Simulation summary

* La3TiAl2O9 (space group Cmmm), neutral O vacancy (site 3 of 4), 30-atom cell: MGGAC near-Fermi-level density of states (DOS, window half-width ≈ 0.4 eV) 0.151 states/eV per atom, electron spin polarization in an energy window around E_F 75.04 %, total spin magnetic moment of the cell 1.988 Bohr magnetons, maximum site-projected spin moment 0.747 Bohr magnetons
* Ca₂Pd₂Si (space group Fdd2), Pd_{Ca}×, 30-atom cell: MS1 near-Fermi-level density of states (DOS, window half-width ≈ 0.4 eV) 0.334 states/eV per atom
* CoIr₂Si₂ (space group P3̄m1): r2SCAN+rVV10 near-Fermi-level density of states (DOS, window half-width ≈ 0.4 eV) 0.248 states/eV per atom
* Ta₂Rh₂In (space group I4/mmm): DFT-r2SCAN near-Fermi-level density of states (DOS, window half-width ≈ 0.4 eV) 0.622 states/eV per atom